DFT results

## ScHfNi2 in Fm-3m
DFT (r2SCAN) results
Drude plasma energy ħΩ_p: 5.80 eV
root mean square (RMS) electron velocity on the Fermi surface: 5.02 ×10⁵ m/s
bulk resistivity × electron mean free path: 7.63 ×10⁻¹⁶ Ω m²

## Th$_{4}$GeAsS$_{2}$ in P2/m, #10
r2SCAN+rVV10 results
Drude plasma energy ħΩ_p: 4.12 eV
root mean square (RMS) electron velocity on the Fermi surface: 5.38 ×10⁵ m/s
bulk resistivity × electron mean free path: 16.5 ×10⁻¹⁶ Ω m²
smallest principal plasma frequency: 3.99 eV
maximum plasma frequency: 4.22 eV
ρ$_{0λ}$ along the best axis: 15.8 ×10⁻¹⁶ Ω m²

## BaNi2Ga2 in Fddd
DFT (r2SCAN) results
Drude plasma energy ħΩ_p: 3.43 eV
root mean square (RMS) electron velocity on the Fermi surface: 3.93 ×10⁵ m/s
bulk resistivity × electron mean free path: 17.9 ×10⁻¹⁶ Ω m²
smallest principal plasma frequency: 3.36 eV
maximum plasma frequency: 3.47 eV
ρ$_{0λ}$ along the best axis: 17.2 ×10⁻¹⁶ Ω m²

## SnPd$_{4}$Ge$_{3}$ in Pm, #6
DFT (r2SCAN) results
Drude plasma energy ħΩ_p: 4.91 eV
root mean square (RMS) electron velocity on the Fermi surface: 7.73 ×10⁵ m/s
bulk resistivity × electron mean free path: 16.5 ×10⁻¹⁶ Ω m²
smallest principal plasma frequency: 4.35 eV
maximum plasma frequency: 5.23 eV
ρ$_{0λ}$ along the best axis: 13.7 ×10⁻¹⁶ Ω m²

## GaRh$_{2}$Y in Fm-3m, #225
DFT (r2SCAN) results
Drude plasma energy ħΩ_p: 2.66 eV
root mean square (RMS) electron velocity on the Fermi surface: 5.39 ×10⁵ m/s
bulk resistivity × electron mean free path: 42.6 ×10⁻¹⁶ Ω m²

## La2YAu in Imm2
DFT (r2SCAN) results
Drude plasma energy ħΩ_p: 2.88 eV
root mean square (RMS) electron velocity on the Fermi surface: 2.96 ×10⁵ m/s
bulk resistivity × electron mean free path: 19.1 ×10⁻¹⁶ Ω m²
smallest principal plasma frequency: 2.63 eV
maximum plasma frequency: 3.07 eV
ρ$_{0λ}$ along the best axis: 16.5 ×10⁻¹⁶ Ω m²

## Ta5Nb2Co6 in R-3m
DFT (r2SCAN) results
Drude plasma energy ħΩ_p: 2.08 eV
root mean square (RMS) electron velocity on the Fermi surface: 1.60 ×10⁵ m/s
bulk resistivity × electron mean free path: 20.2 ×10⁻¹⁶ Ω m²
smallest principal plasma frequency: 1.61 eV
maximum plasma frequency: 2.27 eV
ρ$_{0λ}$ along the best axis: 17.1 ×10⁻¹⁶ Ω m²

## Al$_{4}$NiMn$_{3}$ in P4/mmm, #123
DFT (r2SCAN) results
Drude plasma energy ħΩ_p: 4.04 eV
root mean square (RMS) electron velocity on the Fermi surface: 4.59 ×10⁵ m/s
bulk resistivity × electron mean free path: 15.2 ×10⁻¹⁶ Ω m²
smallest principal plasma frequency: 3.60 eV
maximum plasma frequency: 4.80 eV
ρ$_{0λ}$ along the best axis: 12.9 ×10⁻¹⁶ Ω m²

## Ti6IrPt5 in C2/m
DFT (r2SCAN) results
Drude plasma energy ħΩ_p: 4.24 eV
root mean square (RMS) electron velocity on the Fermi surface: 4.25 ×10⁵ m/s
bulk resistivity × electron mean free path: 12.7 ×10⁻¹⁶ Ω m²
smallest principal plasma frequency: 3.87 eV
maximum plasma frequency: 4.54 eV
ρ$_{0λ}$ along the best axis: 11.3 ×10⁻¹⁶ Ω m²

## InAu$_{4}$Pd$_{3}$ in Immm, #71
DFT (r2SCAN) results
Drude plasma energy ħΩ_p: 5.92 eV
root mean square (RMS) electron velocity on the Fermi surface: 7.84 ×10⁵ m/s
bulk resistivity × electron mean free path: 11.9 ×10⁻¹⁶ Ω m²
smallest principal plasma frequency: 5.26 eV
maximum plasma frequency: 6.25 eV
ρ$_{0λ}$ along the best axis: 10.7 ×10⁻¹⁶ Ω m²

## Sc2RuZn in P4/mmm
DFT (r2SCAN) results
Drude plasma energy ħΩ_p: 5.28 eV
root mean square (RMS) electron velocity on the Fermi surface: 5.71 ×10⁵ m/s
bulk resistivity × electron mean free path: 10.4 ×10⁻¹⁶ Ω m²
smallest principal plasma frequency: 5.01 eV
maximum plasma frequency: 5.79 eV
ρ$_{0λ}$ along the best axis: 8.94 ×10⁻¹⁶ Ω m²

## AlCa$_{2}$ in Pnma, #62
DFT (r2SCAN) results
Drude plasma energy ħΩ_p: 1.92 eV
root mean square (RMS) electron velocity on the Fermi surface: 2.48 ×10⁵ m/s
bulk resistivity × electron mean free path: 37.3 ×10⁻¹⁶ Ω m²
smallest principal plasma frequency: 1.53 eV
maximum plasma frequency: 2.11 eV
ρ$_{0λ}$ along the best axis: 28.5 ×10⁻¹⁶ Ω m²

## Ga$_{2}$Ru$_{2}$LaC in P4/mmm, #123
DFT (r2SCAN) results
Drude plasma energy ħΩ_p: 3.80 eV
root mean square (RMS) electron velocity on the Fermi surface: 3.75 ×10⁵ m/s
bulk resistivity × electron mean free path: 13.9 ×10⁻¹⁶ Ω m²
smallest principal plasma frequency: 3.70 eV
maximum plasma frequency: 3.98 eV
ρ$_{0λ}$ along the best axis: 13.7 ×10⁻¹⁶ Ω m²

## CdCsH in Cmcm, #63
r2SCAN+rVV10 results
Drude plasma energy ħΩ_p: 3.41 eV
root mean square (RMS) electron velocity on the Fermi surface: 8.55 ×10⁵ m/s
bulk resistivity × electron mean free path: 36.9 ×10⁻¹⁶ Ω m²
smallest principal plasma frequency: 0.60 eV
maximum plasma frequency: 4.85 eV
ρ$_{0λ}$ along the best axis: 18.8 ×10⁻¹⁶ Ω m²

## Zn$_{2}$PdBa in Cmcm, #63
DFT (r2SCAN) results
Drude plasma energy ħΩ_p: 4.19 eV
root mean square (RMS) electron velocity on the Fermi surface: 5.79 ×10⁵ m/s
bulk resistivity × electron mean free path: 17.7 ×10⁻¹⁶ Ω m²
smallest principal plasma frequency: 2.84 eV
maximum plasma frequency: 4.98 eV
ρ$_{0λ}$ along the best axis: 12.5 ×10⁻¹⁶ Ω m²

## LiNiH3 in Pm-3m
DFT (r2SCAN) results
Drude plasma energy ħΩ_p: 6.29 eV
root mean square (RMS) electron velocity on the Fermi surface: 8.57 ×10⁵ m/s
bulk resistivity × electron mean free path: 10.8 ×10⁻¹⁶ Ω m²